formula & space group & case & functional & PBEsol energy relative to the mixture of competing phases [meV atom⁻¹] \\
\hline
tetragonal HfTa₂N & P4/nmm, no. 129 & compare: mixture & PBEsol against the same mixture relaxed again & 41 \\